At the HSE level, IrAl₇ (space group Cmmm) shows a calculated bandgap energy of 0.00 eV.